Within r²SCAN+U, CrLaO6Sb in P2/c is found to have a unit cell volume of 240.1 Å³ and a number of atoms in the cell of 18.